First-principles data

Calculations on holes in the valence band of RbLu(SO₄)₂ (P2/c) with r2SCAN + SOC (remark: The holes are so heavy that they may hop rather than move in bands, which the calculation assumes) yield a Seebeck coefficient at 900 K and a carrier concentration of 1e+18 cm⁻³ of 881 uV/K, a Seebeck coefficient at 900 K and a carrier concentration of 1e+19 cm⁻³ of 683 uV/K, a Seebeck coefficient at 900 K and a carrier concentration of 1e+20 cm⁻³ of 484 uV/K and a Seebeck coefficient at 900 K and a carrier concentration of 1e+21 cm⁻³ of 286 uV/K.